With r²SCAN, we obtain for tetragonal Ni4Ta3 [I4/mmm] an energy of formation of -0.27 eV per atom.
Calculations on In3GaAl2N6 [P3m1] with vdW-DF-C09 (remark: doubtful: it includes the strain energy of another functional's geometry) yield an energy of formation of -0.71 eV per atom.
With r²SCAN+rVV10, we obtain for triclinic (NH4)2Zn(H2P2O7)2·2H2O [P-1] an energy of formation of -1.49 eV per atom.
With r²SCAN, we obtain for orthorhombic ZnAu2La3 [Cmmm] an energy of formation of -0.67 eV per atom.